| formula | space group | system | functional | remark | result |
|---|---|---|---|---|---|
| manganese tetraphosphide | Cc | H interstitial (H_i) | r2SCAN with HSE06 band edges | - | (+/0) defect level above the top of the valence band 1.08 eV; (+/0) defect level below the bottom of the conduction band 0.64 eV |
| W4Ni9 | R-3m | - | PET-OMat-S (machine-learned potential) | - | lowest zone-center optical phonon frequency (negative if imaginary) 74.68 cm-1 |
| Ga6LaCa2 | P6/mmm | - | r²SCAN | - | ρ × λ (worst axis) 32.6 ×10⁻¹⁶ Ω m² |
| Sn2KCsO3 | C2 | - | r2SCAN+rVV10 | - | ΔEf -1.61 eV per atom |
| Ga2InSb3 | I-4m2 | - | BLYP | - | ΔEf -0.22 eV per atom |
| AlGa2Ca8 | C2/m | - | r²SCAN | - | Ga 4s orbital occupancy per atom 1.6; occupied Ga 4s band centre relative to EF -5.85 eV; Ga 4p orbital occupancy per atom 3.9; occupied Ga 4p band centre relative to EF -1.19 eV; Al 3p orbital occupancy per atom 3.7; occupied Al 3p band centre relative to EF -1.16 eV |
| SrPdF6 | Fm-3m | +3% biaxial strain in the (001) plane | PET-MAD-S 1.6 (machine-learned potential) | without LO-TO splitting | highest Γ-point phonon frequency 599 cm-1 |
| V5Mn | Imma | - | r²SCAN | - | mean net atomic charge of V from Bader analysis 0.17 e; mean net atomic charge of Mn from Bader analysis -0.87 e |
| Al3Li2NiY3 | P-62m | - | MACE-MPA-0 (machine-learned potential) | - | lowest zone-center optical phonon frequency (negative if imaginary) 96.77 cm-1 |
| CuAlSe2(110) (I-42d) grown on PbTi3O7(100) (P21/m) | - | - | r2SCAN+rVV10 with HSE06 band edges | - | valence band offset Ev(CuAlSe2) − Ev(PbTi3O7) 0.99 eV; conduction band offset Ec(CuAlSe2) − Ec(PbTi3O7) 0.02 eV |
| Ir(100) (Fm-3m)/ZnCr2O4(100) (Fd-3m) interface | - | - | r2SCAN+rVV10 with HSE06 band edges | this method failed a lab check: a barrier's change between two metals on one substrate | barrier height ΦBn 1.81 eV; barrier height ΦBp 2.45 eV |
| Co3Ru3MoW | P-6m2 | - | r²SCAN | - | a 5.308 Å; c 4.184 Å |
| CuPtW | I4mm | - | MACE-MPA-0 (machine-learned potential) | - | ΔEf -0.02 eV per atom |
| In2Ca3As4 | Pnnm | substitutional Mg on the In site (Mg_In) | HSE | - | (0/-) defect level above the top of the valence band 0.01 eV; (0/-) defect level below the bottom of the conduction band 0.86 eV |
| Li3CmBi2 | P-3m1 | - | HSE | - | calculated energy gap for one spin direction 0.97 eV |
| tri-alpha-PbO2-type zinc tantalate | - | - | r²SCAN | - | square root of the a-axis mean-square displacement of O at 298 K 0.076 Å; root mean square displacement (RMSD) of O along the crystallographic b axis at 298 K 0.079 Å; root-mean-square displacement of oxygen along the c axis at 298 K 0.075 Å |